First-principles data

cubic diamond (C), Al_C–Si_C pair; DFT (r2SCAN); (+1/0) defect level above the top of the valence band: 2.12 eV; (0/-1) defect level above the top of the valence band: 2.76 eV; (-1/-3) defect level above the top of the valence band: 4.55 eV